r²SCAN+rVV10 gives Ba$_3$P$_6$O$_6$N$_8$ (P$\bar{3}$, no. 147) a total magnetic moment per formula unit of 0.00 μB. r²SCAN+U predicts that NiGeWO$_6$ (P3c1, no. 158) (remark: the magnetic order is undecided) has a total magnetic moment per formula unit of 0.00 μB. r2SCAN meta-GGA predicts that CuTcO$_4$ (P3$_1$21, no. 152) has a total magnetic moment per formula unit of 0.00 μB. r2SCAN meta-GGA gives MgO (P-6m2) a total magnetic moment per formula unit of 0.00 μB. DFT (PBE) gives MnZn$_2$Te$_3$ (Cm, no. 8) a total magnetic moment per formula unit of 0.00 μB. r²SCAN+rVV10 gives Cs3TbF6 (Fm-3m, no. 225) (remark: 4f moments left out) a total magnetic moment per formula unit of 0.00 μB. r2SCAN meta-GGA gives Ag$_3$CuBe$_2$Si$_2$Se$_8$ (P$\bar{4}$, no. 81) a total magnetic moment per formula unit of 0.00 μB. r²SCAN+rVV10 gives MoVS$_4$ (P$\bar{3}$m1, no. 164) (remark: another spin order may be lower) a total magnetic moment per formula unit of 0.94 μB. r2SCAN meta-GGA predicts that MgMo$_3$SeS$_3$ (P$\bar{1}$, no. 2) has a total magnetic moment per formula unit of 0.00 μB. SCAN gives chromium thiobromide (CrSBr) (Pmmn, no. 59) a total magnetic moment per formula unit of 3.0 μB. r²SCAN+rVV10 gives Cs$_2$Ba$_4$Ag$_2$Au$_{21}$ (C2/m, no. 12) a total magnetic moment per formula unit of 0.00 μB. r²SCAN+rVV10 gives Ba$_2$PdZn (Amm2, no. 38) a total magnetic moment per formula unit of 0.00 μB. r²SCAN+U+rVV10 gives Na2Mn5Cl12 (C2/m) (remark: the magnetic order is undecided) a total magnetic moment per formula unit of 0.00 μB. r2SCAN meta-GGA gives GdS (Fm-3m) a total magnetic moment per formula unit of 0.00 μB. HSE06 hybrid DFT predicts that LaBiO$_3$ (R$\bar{3}$, no. 148) has a total magnetic moment per formula unit of 0.00 μB. r²SCAN+rVV10 predicts that L12 Ni$_3$Pt has a total magnetic moment per formula unit of 2.71 μB. r2SCAN meta-GGA gives TiNbN$_2$ (C2/m, no. 12) a total magnetic moment per formula unit of 0.00 μB. PBEsol+SOC gives NbCoNiAl (P4/nmm, no. 129) (remark: doubtful; another spin order may be lower) a total magnetic moment per formula unit of 1.11 μB. PBEsol+SOC gives LiFeF$_6$ (R$\bar{3}$, no. 148) (remark: other calculations of this phase find no net moment) a total magnetic moment per formula unit of 3.00 μB. r²SCAN+rVV10 predicts that Be$_9$Sb$_2$SiTe$_8$ (Pmm2, no. 25) has a total magnetic moment per formula unit of 0.00 μB. r2SCAN meta-GGA gives MnNi$_2$Cd (Fm$\bar{3}$m, no. 225) a total magnetic moment per formula unit of 5.1 μB. r2SCAN meta-GGA predicts that Nb$_5$Ga$_2$C$_4$ (P6$_3$/mmc, no. 194) has a total magnetic moment per formula unit of 0.00 μB. r²SCAN+rVV10 gives SbXeBr$_3$ (I2$_1$3, no. 199) a total magnetic moment per formula unit of 0.00 μB. r2SCAN meta-GGA predicts that Ta$_2$Co$_3$Si$_4$ (Cmce, no. 64) has a total magnetic moment per formula unit of 0.00 μB.